{"compound": "LaCu2Zn2", "space_group": "I4/mmm", "method": "DFT-r2SCAN", "zinc 3d occupation number per atom": 10, "occupied Zn 3d band centre relative to EF [eV]": -7.38}
{"compound": "Zn3Sn", "space_group": "P-1", "method": "DFT-r2SCAN", "zinc 3d occupation number per atom": 10, "occupied Zn 3d band centre relative to EF [eV]": -7.86, "tin 5s occupation number per atom": 1.8, "occupied Sn 5s band centre relative to EF [eV]": -7.27, "tin 5p occupation number per atom": 3.4, "occupied Sn 5p band centre relative to EF [eV]": -3.06}
{"compound": "CsLiO", "space_group": "Cmce", "method": "r2SCAN+rVV10", "cesium 5p occupation number per atom": 5.9, "normalized first moment of the occupied Cs 5p projected density of states about the VBM [eV]": -8.28, "oxygen 2p occupation number per atom": 5.5, "normalized first moment of the occupied O 2p projected density of states about the VBM [eV]": -0.59}
{"compound": "Tl3Ce2NpS6", "space_group": "C2/m", "method": "r2SCAN+rVV10", "thallium 6s occupation number per atom": 1.9, "normalized first moment of the occupied Tl 6s projected density of states about the VBM [eV]": -5.36, "thallium 6p occupation number per atom": 0.9, "cerium 5d occupation number per atom": 1.7, "cerium 4f occupation number per atom": 1.2, "normalized first moment of the occupied Ce 4f projected density of states about the VBM [eV]": -0.30}
{"compound": "Cs3KZn2Br8", "space_group": "P-3m1", "method": "r2SCAN+rVV10", "bromine 4p occupation number per atom": 5.7, "normalized first moment of the occupied Br 4p projected density of states about the VBM [eV]": -1.02}
{"compound": "BaPtZnGe2", "space_group": "I-4m2", "method": "DFT-r2SCAN", "barium 5p occupation number per atom": 6.0, "occupied Ba 5p band centre relative to EF [eV]": -13.28, "platinum 5d occupation number per atom": 9.1, "occupied Pt 5d band centre relative to EF [eV]": -3.28, "zinc 3d occupation number per atom": 10, "occupied Zn 3d band centre relative to EF [eV]": -7.53}
{"compound": "C18H17N3O", "space_group": "P21", "method": "r2SCAN+rVV10", "carbon 2p occupation number per atom": 2.8, "normalized first moment of the occupied C 2p projected density of states about the VBM [eV]": -4.95, "hydrogen 1s occupation number per atom": 0.7, "normalized first moment of the occupied H 1s projected density of states about the VBM [eV]": -5.88, "oxygen 2p occupation number per atom": 4.7, "normalized first moment of the occupied O 2p projected density of states about the VBM [eV]": -3.15}
{"compound": "Rb2Tl2Te3", "space_group": "C2/m", "method": "r2SCAN+rVV10", "rubidium 4p occupation number per atom": 6.0, "occupied Rb 4p band centre relative to EF [eV]": -11.61, "thallium 6s occupation number per atom": 1.6, "occupied Tl 6s band centre relative to EF [eV]": -5.57, "thallium 6p occupation number per atom": 1.4, "tellurium 5s occupation number per atom": 1.8}
{"compound": "(C2H6OS)(CH2Cl2)", "space_group": "P-1", "method": "r2SCAN+rVV10", "carbon 2p occupation number per atom": 3.2, "normalized first moment of the occupied C 2p projected density of states about the VBM [eV]": -5.42, "hydrogen 1s occupation number per atom": 0.6, "normalized first moment of the occupied H 1s projected density of states about the VBM [eV]": -5.64, "oxygen 2p occupation number per atom": 4.9, "normalized first moment of the occupied O 2p projected density of states about the VBM [eV]": -2.58}
{"compound": "Zr4SnN3", "space_group": "P63/mmc", "method": "DFT-r2SCAN", "zirconium 4d occupation number per atom": 2.7, "occupied Zr 4d band centre relative to EF [eV]": -3.68, "tin 5s occupation number per atom": 1.4, "occupied Sn 5s band centre relative to EF [eV]": -7.99, "tin 5p occupation number per atom": 2.7, "occupied Sn 5p band centre relative to EF [eV]": -3.60}
{"compound": "Y4Ga12Al", "space_group": "Im-3m", "method": "DFT-r2SCAN", "aluminum 3p occupation number per atom": 2.1, "occupied Al 3p band centre relative to EF [eV]": -4.15}
{"compound": "Cu2Au8Ga", "space_group": "C2/m", "method": "DFT-r2SCAN", "gallium 4p occupation number per atom": 2.4, "occupied Ga 4p band centre relative to EF [eV]": -4.40}
{"compound": "Fr2Pt3S4", "space_group": "Fmmm", "method": "r2SCAN+rVV10", "platinum 5d occupation number per atom": 8.7, "normalized first moment of the occupied Pt 5d projected density of states about the VBM [eV]": -2.63, "sulfur 3p occupation number per atom": 4.6, "normalized first moment of the occupied S 3p projected density of states about the VBM [eV]": -3.64}
{"compound": "Ti2PdPt3", "space_group": "Cmmm", "method": "DFT-r2SCAN", "titanium 3d occupation number per atom": 2.8, "occupied Ti 3d band centre relative to EF [eV]": -2.67, "palladium 4d occupation number per atom": 9.2, "occupied Pd 4d band centre relative to EF [eV]": -3.73, "platinum 5d occupation number per atom": 8.9, "occupied Pt 5d band centre relative to EF [eV]": -4.09}
{"compound": "Ti6IrPd", "space_group": "I4/mmm", "method": "DFT-r2SCAN", "titanium 3d occupation number per atom": 2.9, "occupied Ti 3d band centre relative to EF [eV]": -1.33, "iridium 5d occupation number per atom": 8.0, "occupied Ir 5d band centre relative to EF [eV]": -3.46, "palladium 4d occupation number per atom": 9.2, "occupied Pd 4d band centre relative to EF [eV]": -4.15}
{"compound": "CaLaIn", "space_group": "P63/mmc", "method": "DFT-r2SCAN", "lanthanum 5d occupation number per atom": 2.4, "occupied La 5d band centre relative to EF [eV]": -1.39, "lanthanum 4f occupation number per atom": 0.1, "occupied La 4f band centre relative to EF [eV]": -0.81, "indium 5s occupation number per atom": 1.3, "occupied In 5s band centre relative to EF [eV]": -5.18}
{"compound": "Y2Co3Sn5", "space_group": "Cmc21", "method": "DFT-r2SCAN", "tin 5p occupation number per atom": 2.8, "occupied Sn 5p band centre relative to EF [eV]": -3.18}
{"compound": "YMg5Ag6", "space_group": "P2/m", "method": "DFT-r2SCAN", "yttrium 4d occupation number per atom": 2.6, "occupied Y 4d band centre relative to EF [eV]": -2.07, "silver 4d occupation number per atom": 9.9, "occupied Ag 4d band centre relative to EF [eV]": -5.32}
{"compound": "Hf2CuIn", "space_group": "P4/mmm", "method": "DFT-r2SCAN", "hafnium 5d occupation number per atom": 3.2, "occupied Hf 5d band centre relative to EF [eV]": -2.02, "copper 3d occupation number per atom": 9.6, "occupied Cu 3d band centre relative to EF [eV]": -3.57, "indium 5s occupation number per atom": 1.0, "occupied In 5s band centre relative to EF [eV]": -6.42}
{"compound": "Sc4CSe2S", "space_group": "P2/m", "method": "DFT-r2SCAN", "sulfur 3p occupation number per atom": 4.7, "occupied S 3p band centre relative to EF [eV]": -5.52}
{"compound": "La2Rh5Cu2In", "space_group": "P4/mbm", "method": "DFT-r2SCAN", "copper 3d occupation number per atom": 9.6, "occupied Cu 3d band centre relative to EF [eV]": -3.07, "indium 5s occupation number per atom": 1.1, "occupied In 5s band centre relative to EF [eV]": -5.92, "indium 5p occupation number per atom": 2.0, "occupied In 5p band centre relative to EF [eV]": -2.67}
{"compound": "LiSr3Bi2H", "space_group": "Pnma", "method": "r2SCAN+rVV10", "bismuth 6s occupation number per atom": 1.8, "normalized first moment of the occupied Bi 6s projected density of states about the VBM [eV]": -9.78, "bismuth 6p occupation number per atom": 4.9, "normalized first moment of the occupied Bi 6p projected density of states about the VBM [eV]": -1.19, "hydrogen 1s occupation number per atom": 1.6, "normalized first moment of the occupied H 1s projected density of states about the VBM [eV]": -3.47}
{"compound": "K2AcUSe4", "space_group": "P2/m", "method": "r2SCAN+rVV10", "uranium 5f occupation number per atom": 3.1, "normalized first moment of the occupied U 5f projected density of states about the VBM [eV]": -0.56, "selenium 4p occupation number per atom": 4.8, "normalized first moment of the occupied Se 4p projected density of states about the VBM [eV]": -3.36}
{"compound": "Ca12As5N2", "space_group": "C2/m", "method": "r2SCAN+rVV10", "arsenic 4s occupation number per atom": 1.8, "occupied As 4s band centre relative to EF [eV]": -10.79, "arsenic 4p occupation number per atom": 5.0, "occupied As 4p band centre relative to EF [eV]": -2.67, "nitrogen 2p occupation number per atom": 4.9, "occupied N 2p band centre relative to EF [eV]": -2.67}
{"compound": "NiIrBi6", "space_group": "C2/m", "method": "r2SCAN+rVV10", "bismuth 6p occupation number per atom": 3.2, "occupied Bi 6p band centre relative to EF [eV]": -3.09}
{"compound": "AgMgIrF6", "space_group": "P-31c", "method": "DFT-r2SCAN", "silver 4d occupation number per atom": 10, "normalized first moment of the occupied Ag 4d projected density of states about the VBM [eV]": -1.35, "iridium 5d occupation number per atom": 7.0, "normalized first moment of the occupied Ir 5d projected density of states about the VBM [eV]": -1.87, "fluorine 2p occupation number per atom": 5.7, "normalized first moment of the occupied F 2p projected density of states about the VBM [eV]": -5.33}
{"compound": "C8H7Cl2N3S", "space_group": "P-1", "method": "r2SCAN+rVV10", "sulfur 3p occupation number per atom": 4.4, "normalized first moment of the occupied S 3p projected density of states about the VBM [eV]": -1.48, "chlorine 3p occupation number per atom": 5.1, "normalized first moment of the occupied Cl 3p projected density of states about the VBM [eV]": -3.76}
{"compound": "Mg8Au2In", "space_group": "C2/m", "method": "DFT-r2SCAN", "gold 5d occupation number per atom": 9.8, "occupied Au 5d band centre relative to EF [eV]": -5.43, "indium 5s occupation number per atom": 1.7, "occupied In 5s band centre relative to EF [eV]": -5.62, "indium 5p occupation number per atom": 3.7, "occupied In 5p band centre relative to EF [eV]": -2.33}
{"compound": "C19H17N", "space_group": "P21", "method": "r2SCAN+rVV10", "carbon 2p occupation number per atom": 2.9, "normalized first moment of the occupied C 2p projected density of states about the VBM [eV]": -4.80, "hydrogen 1s occupation number per atom": 0.7, "normalized first moment of the occupied H 1s projected density of states about the VBM [eV]": -5.72, "nitrogen 2p occupation number per atom": 3.6, "normalized first moment of the occupied N 2p projected density of states about the VBM [eV]": -3.29}
{"compound": "Ba2Pd4Zn3In", "space_group": "P-4m2", "method": "DFT-r2SCAN", "indium 5s occupation number per atom": 1.5, "occupied In 5s band centre relative to EF [eV]": -5.43, "indium 5p occupation number per atom": 2.4, "occupied In 5p band centre relative to EF [eV]": -2.77}
{"compound": "ScAuAl", "space_group": "P-62m", "method": "DFT-r2SCAN", "scandium 3d occupation number per atom": 1.8, "occupied Sc 3d band centre relative to EF [eV]": -2.14, "gold 5d occupation number per atom": 9.5, "occupied Au 5d band centre relative to EF [eV]": -5.68, "aluminum 3p occupation number per atom": 2.6, "occupied Al 3p band centre relative to EF [eV]": -3.10}
{"compound": "BaS3", "space_group": "Aea2", "method": "r2SCAN+rVV10", "barium 5p occupation number per atom": 6.0, "normalized first moment of the occupied Ba 5p projected density of states about the VBM [eV]": -12.87, "sulfur 3p occupation number per atom": 4.6, "normalized first moment of the occupied S 3p projected density of states about the VBM [eV]": -3.54}